Simulation summary

According to a learned potential, amorphous (SiO2)0.817(La2O3)0.077(Y2O3)0.071(Sc2O3)0.036 has a specific mass of 3.216 g/cm³, a number density n of 68.583 atoms/nm³ and a mean cation coordination number of 4.750.
According to DFT-r2SCAN, Tc3MnC (space group Pm-3m) has a volumetric mass density of 9.07 g/cm³, an atomization energy per atom of 5.85 eV atom⁻¹ and a D(EF) of 0.667 per eV per atom.